Calculated properties

We ran PBEsol on Al2Te3 (space group Cc, #9) (at 1 gigapascals) and found that its wavenumber of the lowest-lying optical phonon at the Brillouin zone centre (negative if imaginary) is 40.97 cm^-1, its one-third of the trace of the high-frequency dielectric tensor is 9.122 and its direction-averaged n(0) is 3.020.
When AgHS (space group Aem2, #39) is calculated with rVV10, the wavenumber of the lowest-lying optical phonon at the Brillouin zone centre (negative if imaginary) is 49.09 cm^-1.
We ran SevenNet-l3i5 (machine-learned potential) on MgPdF6 (space group Fm-3m, #225) and found that its wavenumber of the lowest-lying optical phonon at the Brillouin zone centre (negative if imaginary) is -84.19 cm^-1.
When Sr2MgS3 (space group P-3m1, #164) is calculated with PBEsol, the wavenumber of the lowest-lying optical phonon at the Brillouin zone centre (negative if imaginary) is 90.99 cm^-1, the one-third of the trace of the high-frequency dielectric tensor is 5.235, the average κL at 300 K is 3.328 W/m·K, the phonon thermal conductivity κph in the plane normal to c at 300 K is 3.205 W/m·K, the lattice thermal conductivity κL along c at 300 K is 3.574 W/m·K and the average lattice thermal conductivity of the isotopically pure crystal at 300 K is 3.349 W/m·K.
When MoPt2-type WPt2 (at 8 gigapascals) is calculated with PET-OMAD-S (machine-learned potential), the wavenumber of the lowest-lying optical phonon at the Brillouin zone centre (negative if imaginary) is 115.4 cm^-1.
We ran r²SCAN on In2Ga2NAs3 (space group Cm, #8) and found that its wavenumber of the lowest-lying optical phonon at the Brillouin zone centre (negative if imaginary) is 45.69 cm^-1.
We ran PBEsol on Mg4IrRhGe2 (space group P-6m2, #187) and found that its wavenumber of the lowest-lying optical phonon at the Brillouin zone centre (negative if imaginary) is 81.73 cm^-1, its e-ph resistivity at 300 K (I ∥ ab) is 8.396 uOhm cm, its λep is 0.256 and its electronic MFP λe (T = 300 K) is 13.74 nm.
We ran SevenNet-0 (machine-learned potential) on Cu2ZnPbS4 (space group I-42m) and found that its wavenumber of the lowest-lying optical phonon at the Brillouin zone centre (negative if imaginary) is 56.49 cm^-1.
We ran HSE12 on CsNaTeBr4Cl2 (space group C2, #5) and found that its wavenumber of the lowest-lying optical phonon at the Brillouin zone centre (negative if imaginary) is 17.48 cm^-1.
We ran PBEsol on AlRhH6 (space group R-3m, #166) and found that its wavenumber of the lowest-lying optical phonon at the Brillouin zone centre (negative if imaginary) is -1058 cm^-1.
When Mo2SSeTe2 (space group R3m, #160) (ε_biax = -1.2% in the (0001) plane) is calculated with r2SCAN+rVV10, the wavenumber of the lowest-lying optical phonon at the Brillouin zone centre (negative if imaginary) is 25.62 cm^-1.
We ran HSE06 on LuScCu2O2Te2 (space group P4mm, #99) and found that its wavenumber of the lowest-lying optical phonon at the Brillouin zone centre (negative if imaginary) is 42.11 cm^-1.
We ran r2SCAN+D3(BJ) on BaHfP2O8 (space group P-3m1, #164) and found that its wavenumber of the lowest-lying optical phonon at the Brillouin zone centre (negative if imaginary) is -74.37 cm^-1, its one-third of the trace of the high-frequency dielectric tensor is 2.869, its direction-averaged n(0) is 1.694 and its birefringence (ne − no) is 0.003.
We ran PBEsol on RuCoNiAl3 (space group P4mm) and found that its wavenumber of the lowest-lying optical phonon at the Brillouin zone centre (negative if imaginary) is 140.1 cm^-1.
When Cd2ZnSe3 (space group Cc, #9) is calculated with HSE06, the wavenumber of the lowest-lying optical phonon at the Brillouin zone centre (negative if imaginary) is 40.60 cm^-1.
When LuTaSe4 (space group P2/c, #13) is calculated with HSE06, the wavenumber of the lowest-lying optical phonon at the Brillouin zone centre (negative if imaginary) is 50.35 cm^-1.
We ran PBEsol on Na2AsInTe4 (space group P2/m) and found that its wavenumber of the lowest-lying optical phonon at the Brillouin zone centre (negative if imaginary) is 36.58 cm^-1.
We ran PBEsol on RbKAu2SeS (space group Amm2) (-0.5% biaxial strain in the (001) plane) and found that its wavenumber of the lowest-lying optical phonon at the Brillouin zone centre (negative if imaginary) is 24.76 cm^-1, its one-third of the trace of the high-frequency dielectric tensor is 4.896 and its direction-averaged n(0) is 2.213.
We ran LDA on CaAl2S4 (space group P-42m, #111) and found that its wavenumber of the lowest-lying optical phonon at the Brillouin zone centre (negative if imaginary) is 91.58 cm^-1.
We ran HSE06 on LaRu2SiAs (space group I4mm, #107) and found that its wavenumber of the lowest-lying optical phonon at the Brillouin zone centre (negative if imaginary) is 120.8 cm^-1.
We ran r²SCAN on CsNa2BiF6 (space group R3) and found that its wavenumber of the lowest-lying optical phonon at the Brillouin zone centre (negative if imaginary) is 64.94 cm^-1.
When AgCuAl3 (space group I4mm) is calculated with EAM (force field), the wavenumber of the lowest-lying optical phonon at the Brillouin zone centre (negative if imaginary) is 73.05 cm^-1.
When Cu2InAlSe3S (space group P1, #1) is calculated with SevenNet-0 (machine-learned potential), the wavenumber of the lowest-lying optical phonon at the Brillouin zone centre (negative if imaginary) is 52.42 cm^-1.
We ran HSE06 on CdBeZn2S4 (space group P3m1, #156) and found that its wavenumber of the lowest-lying optical phonon at the Brillouin zone centre (negative if imaginary) is 45.54 cm^-1.